crystal, space group, case, theory, remark, result, experimental value
SrSnCl6, "Fm-3m, #225", -, HSE, -, calculated smallest direct gap 3.524 eV, -
Sc2MoO6, P42/mnm, holes, HSE06 + SOC, -, thermopower at 600 K for a doping level of 1e+18 cm⁻³ 673 μV K⁻¹; thermopower at 600 K for a doping level of 1e+19 cm⁻³ 475 μV K⁻¹; thermopower at 600 K for a doping level of 1e+20 cm⁻³ 280 μV K⁻¹; thermopower at 600 K for a doping level of 1e+21 cm⁻³ 107 μV K⁻¹, -
C14H14N2O4S, P-1, -, r2SCAN+rVV10, -, per-atom electron population of the occupied C(2p) states 2.8; VBM-referenced center of mass of the occupied C 2p partial DOS -4.68 eV; per-atom electron population of the occupied H(1s) states 0.7; VBM-referenced center of mass of the occupied H 1s partial DOS -5.44 eV; per-atom electron population of the occupied O(2p) states 4.6; VBM-referenced center of mass of the occupied O 2p partial DOS -3.83 eV, -
SrAg2GaSn, "I4mm, #107", -, r²SCAN, -, real part of the dielectric function at 633 nm -2.7; imaginary permittivity ε″ at 633 nm 13, -
Ba2Au2Sn, "Immm, #71", +3% isotropic strain within the (100) plane, HSE, -, lowest zone-center optical phonon frequency (negative if imaginary) 50.51 cm-1, -
Cs3CdGaTe4, "P2_12_12_1, #19", -, HSE, -, calculated bandgap energy 2.7 eV, -
C4H20B4Cl2N2O6, "P-1, #2", under uniaxial strain of +0.8% in the [010] direction, rMS-RPBEl, -, calculated bandgap energy 4.2 eV, -
Ca2As, "I4/mmm, #139", -, HSE06 + SOC, -, intrinsic Saa(300 K) -361 μV K⁻¹; intrinsic Saa(600 K) -210 μV K⁻¹; intrinsic Saa(900 K) -161 μV K⁻¹; undoped thermopower at 300 K with ∇T along c 336 μV K⁻¹; undoped thermopower at 600 K with ∇T along c 268 μV K⁻¹; undoped thermopower at 900 K with ∇T along c 172 μV K⁻¹, -
SrY2S4, Pnma, electrons, HSE06 + SOC, -, peak relaxation-time-normalized power factor at 300 K 3.6 ×10¹⁰ W/(m K² s); peak relaxation-time-normalized power factor at 600 K 9.9 ×10¹⁰ W/(m K² s); peak relaxation-time-normalized power factor at 900 K 17 ×10¹⁰ W/(m K² s), -
Mg2PdAgAu4, "P4/mmm, #123", -, r²SCAN, -, mean atomic volume 17 Å^3/atom, -
Mn3TiSe6, "R3, #146", -, r²SCAN, -, B0 69 GPa, -
C28H26Cu2N6S4, P-1, -, r2SCAN+rVV10, -, elastic stiffness constant C11 16.6 GPa; elastic stiffness constant C12 13.1 GPa; elastic stiffness constant C13 13.7 GPa; elastic stiffness constant C22 24.7 GPa; elastic stiffness constant C23 13.0 GPa; elastic stiffness constant C33 46.8 GPa, -
Pb2ZrTiO6, "P4mm, #99", -, r²SCAN, without LO-TO splitting, ω_max(Γ) 769 cm-1, -
Mg6ZnCoO8, "P4/mmm, #123", -, r²SCAN, -, Néel temperature 171 K; magnetic transition temperature (MFA) 352 K; TCW -339 K; spin-wave bandwidth 65 meV; maximum spin-wave velocity 29 km/s; lowest magnon velocity 4.4 km/s, -
C14H19BrO4, "P2_1, #4", -, r2SCAN+rVV10, -, electron effective mass along b 2.6 mₑ; electron effective mass along a 8.3 mₑ, -
KNaCeSe3, "P2_1/m, #11", -, r2SCAN+rVV10 shifted to the HSE06 gap, -, "n (λ = 589 nm, E at 40° to a) 2.80; refractive index n along [010] at λ = 589 nm 3.18; refractive index at 42° from [001] at a wavelength of 589 nm 3.63", -
CdTe, "Pbca, #61", "(010) slab, 18.4 Å thick film", HISS+SOC, -, calculated bandgap energy 2.0 eV, "bulk CdTe (phase not stated): band gap 1.44 eV (300 K, direct; zincblende and wurtzite not distinguished)"
Co3Ga, Fm-3m, -, LAK, -, density of states within about 0.2 eV of the Fermi energy 0.801 states/eV per atom; mean Fermi velocity ⟨vF⟩ 3.285 10⁵ m/s; spin polarization near the Fermi level -66.38 %; largest local spin magnetic moment μ_spin 2.188 Bohr magnetons, -
Cs2HgH2Br6, C2/m, -, r2SCAN+rVV10 shifted to the HSE06 gap, -, calculated absorption edge offset above Eg 0.83 eV; absorption threshold for vertical transitions at α = 10 μm⁻¹ 4.08 eV; α_dir(589 nm) 0.00 per μm; limiting efficiency of a 0.5-micrometre-thick solar cell based on the direct absorption spectrum 2.1 %, -
AlMoO(PO4)2, "P4/ncc, #130", -, r2SCAN+U, -, VB1–VB2 splitting in the spin channel of the VBM 0.00 eV, -
BiTaO4, "P2/c, #13", -, r²SCAN, -, B0 129 GPa, -
strontium-intercalated graphite (SrC6), -, -, r²SCAN, -, free-carrier plasma frequency 5.76 eV; root mean square (RMS) electron velocity on the Fermi surface 7.96 ×10⁵ m/s; electrical resistivity times electron MFP 12.3 ×10⁻¹⁶ Ω m²; minimum plasma frequency 3.05 eV; largest principal plasma frequency 6.71 eV; resistivity scaling figure of merit ρλ for the best axis 9.22 ×10⁻¹⁶ Ω m², -
NbMo2, "Cmcm, #63", 6 GPa, r²SCAN, -, longest Nb–X distance (X = first-shell neighbor) 2.787 Å; ΔV/V0 -2.364 %, -
Zn3BeS4, P-43m, -, r²SCAN, -, dominant Raman mode frequency 131 cm-1; % of total integrated Raman intensity in the dominant peak 44; differential Raman cross section per unit volume of the strongest line 110 ×10⁻⁹ per cm per sr; spectrally integrated Raman efficiency (all bands) 240 ×10⁻⁹ per cm per sr; ⟨ε∞⟩ 5.32, -